Computed values

compound	symmetry	functional	result
Ca₂TlPb₅	No. 55	r²SCAN+rVV10	conventional cell volume (16 atoms) 461.4 Å³
Ta₂TiC₃	No. 71	PBE	conventional cell volume 130.9 Å³; number of atoms in the cell 12; volume per atom 10.90 Å³
Sc₅S₄Cl₂	No. 156	r2SCAN	conventional cell volume 213.5 Å³; number of atoms in the cell 11
WNi₃MgZn	No. 139	r2SCAN	conventional cell volume 303.4 Å³; number of atoms in the cell 24
Ti₂NbGa	No. 139	r2SCAN	conventional cell volume (Z = 2) 132.2 Å³
AlSb	No. 216	r²SCAN+rVV10	conventional cell volume 234.6 Å³; number of atoms in the cell 8; volume per atom 29.33 Å³
HoB3O6	R-3	r²SCAN+rVV10	conventional cell volume (hexagonal axes) 652.8 Å³; number of atoms in the cell 60
Ni3Cu2Al5	P4/mmm	r2SCAN	conventional cell volume (Z = 1) 121.7 Å³
Re₂N₃F₃	No. 5	rev-vdW-DF2	conventional cell volume 201.1 Å³; number of formula units Z 2
La₆Ir₃Sn	No. 11	r2SCAN	conventional cell volume (20 atoms) 611.2 Å³; volume per atom 30.56 Å³
Sr2CaAg3	P-3m1	r2SCAN	conventional cell volume 337.5 Å³; number of formula units Z 2
Ta₂NbV₃N₆	No. 174	MACE-MPA-0 (machine-learned potential)	conventional cell volume 125.8 Å³; number of formula units Z 1
Li₂HfWO₆	No. 148	TPSSh	conventional cell volume (hexagonal axes) 323.6 Å³; number of formula units Z 3
Mo	No. 139	r2SCAN	conventional cell volume 31.96 Å³; number of atoms in the cell 2; volume per atom 15.98 Å³
K₂AcLaO₄	No. 10	PBEsol	conventional cell volume 151.7 Å³; number of formula units Z 1
Ca₁₆Ti₁₅TeO₄₈	No. 1	r²SCANh	conventional cell volume (80 atoms) 900.8 Å³